First-principles data

## orthorhombic Cu4 Lu3 Sn4 in Immm
DFT-r2SCAN results
unit cell volume: 434.3 Å³
number of formula units Z: 2
volume per atom: 19.74 Å³

## tetragonal Al4 As3 Ga1 Sb2 in I-4m2
DFT-PBEsol results
conventional cell volume: 504.4 Å³
number of formula units Z: 2

## BaPbTeO6 in P312
DFT-PBEsol results
cell volume V: 148.7 Å³
number of atoms in the cell: 9

## hexagonal Al1 Lu1 O3 in P6_3/mmc
PET-OMat-S (machine-learned potential) results
volume of the unit cell (Z = 2): 114.0 Å³
volume per atom: 11.40 Å³

## triclinic Bi1 F12 Li2 P1 in P-1
PET-MAD-S 1.6 (machine-learned potential) results
unit cell volume: 194.4 Å³
number of formula units Z: 1
volume per atom: 12.15 Å³

## pyrite-type CoPS
r2SCAN+rVV10 results
unit cell volume: 156.6 Å³
number of formula units Z: 4
volume per atom: 13.05 Å³

## As4Te3 in R-3m
r2SCAN+rVV10 results
unit cell volume (hexagonal axes): 1093 Å³
number of atoms in the cell: 42

## V3HfCN3 in P4/mmm
PET-OMat-S (machine-learned potential) results
cell volume: 78.26 Å³
number of atoms in the cell: 8

## hexagonal Ce1 Co3 Ga2 in P-62m
DFT-r2SCAN results
conventional cell volume: 275.2 Å³
number of formula units Z: 3

## orthorhombic La1 Pd1 Sb3 in Pbcm
r2SCAN+rVV10 results
cell volume V: 1041 Å³
number of atoms in the cell: 40

## HfPd4Au4 in I4/mmm
DFT-r2SCAN results
cell volume (18 atoms): 296.6 Å³

## triclinic Fe1 O40 Sn3 Ti16 in P1
DFT-r2SCAN results
unit cell volume: 641.4 Å³
number of atoms in the cell: 60
volume per atom: 10.69 Å³